Cs2AlH5 in P4/mmm was studied in SCAN, where its unit cell volume (8 atoms) equals 158.0 Å³ and its volume per atom equals 19.75 Å³.

HfTa3CN2 in Imm2 was studied in DFT-PBEsol, where its volume of the conventional unit cell equals 169.6 Å³, its number of atoms in the cell equals 14 and its volume per atom equals 12.11 Å³.

Sm2MgS4 in Fd-3m was studied in DFT-r2SCAN, where its cell volume V (56 atoms) equals 1455 Å³.

Within DFT-r2SCAN, VPd5Pt5 in P1 is found to have a unit-cell volume of 163.8 Å³ and a number of formula units Z of 1.

Within DFT-PBEsol, NbRuAs in F-43m is found to have a volume of the unit cell (12 atoms) of 205.6 Å³.

mixed-valence perovskite CsAuI3 was studied in DFT-r2SCAN, where its unit cell volume equals 856.0 Å³, its number of formula units Z equals 4 and its volume per atom equals 42.80 Å³.

Pb2HfTiO6 in P4/mmm was studied in DFT-PBEsol, where its unit cell volume equals 130.0 Å³ and its number of formula units Z equals 1.

Cs2SnH2F4 in I4/mmm was studied in r2SCAN+rVV10, where its cell volume V equals 364.1 Å³ and its number of atoms in the cell equals 18.